crystal	symmetry	theory	K$_0$ [GPa]
Hf2RhPdSnAs	R3m	r2SCAN	148